Formula  Symmetry  Theory  Result
hexagonal Al₃Cu₂PtZr₃  #189  r2SCAN  e-ph resistivity at 300 K (I ∥ ab) 74.36 uOhm cm; phonon-limited electrical resistivity ρ_c at 300 K 27.67 uOhm cm; electron-phonon coupling constant λ 0.260; mean free path l_e of conduction electrons at 300 K 5.626 nm
monoclinic SnBiSe₂I  #11  r2SCAN+rVV10  Bi-site V_zz 6.55 ×10²¹ V/m²; asymmetry parameter of the electric field gradient at Bi 0.57; magnitude of the Bi quadrupole coupling constant 66.8 MHz; highest NQR transition frequency for Bi 10.8 MHz; Sn-site V_zz 13.2 ×10²¹ V/m²; asymmetry parameter of the electric field gradient at Sn 0.83
monoclinic AlMg₂  #12  r2SCAN  mean Mg Bader volume 13.9 Å³; mean Al Bader volume 33.1 Å³
K2SCl4  I4/mmm  vdW-DF2  second-order elastic constant C33 26.54 GPa; second-order elastic constant C44 7.53 GPa; ν (Hill average) 0.276; v_L (polycrystal) 3.700 km s⁻¹; shear sound speed (polycrystalline) 2.057 km s⁻¹; Debye temperature (elastic) 219.6 K